DFT results

formula & symmetry & system & functional & remark & result \\
\hline
KCeF5 & Immm & - & r²SCAN & - & average volume per atom 22.6 Å³ per atom \\
InZnF$_6$ & R$\bar{3}$ & +1.2% [0001] uniaxial strain & r²SCAN & - & a-axis length 5.068 angstrom; c-axis lattice parameter 14.17 angstrom; calculated density 4.651 g/cm^3; mean nearest-neighbor separation 1.957 angstrom; minimum distance from In to its nearest neighbors 2.076 angstrom; first-shell In bond distance (max.) 2.076 angstrom \\
Li$_2$K$_2$SeTe & P4mm & - & PBEsol on HSE06 bands + SOC & - & directionally averaged electron mobility at room temperature 83.95 cm²/Vs; electron mobility (⊥ c, 300 K) 82.77 cm²/Vs; μ$_e$ along c at room temperature 86.33 cm²/Vs \\
Nb$_2$NaPS$_{10}$ & C2/c & - & r2SCAN+rVV10 & - & single-layer thickness (outermost atoms, center to center) 10.62 angstrom; interlayer d-spacing of the bulk 12.41 angstrom; shortest interatomic distance between layers 3.22 angstrom \\
Sr2LaSbO6 & P21/c & holes & HSE06 + SOC & - & maximum S²σ/τ at room temperature 12 ×10¹⁰ W/(m K² s); maximum S²σ/τ at 600 K 17 ×10¹⁰ W/(m K² s); maximum S²σ/τ at 900 K 20 ×10¹⁰ W/(m K² s) \\
Ga$_3$O$_3$N & P1 & - & r²SCAN & - & m$_e$* 0.28 m_0 \\
glassy 55In$_2$O$_3$-45HfO$_2$ (mol%) & - & - & r²SCAN & a learned potential made the glass & low-frequency dielectric constant 17.846 \\
VZnCuO$_4$ & Imma & - & r2SCAN+U & - & calculated density 5.50 g/cm^3; energy above the convex hull of competing phases 52 meV/atom \\